## V6PdGa [#200], without spin polarization
r2SCAN results
atomic volume: 13.5 Å³/atom

## Sr2BiTaO6 [#12]
r2SCAN results
energy separation between the two highest valence bands: 1.56 eV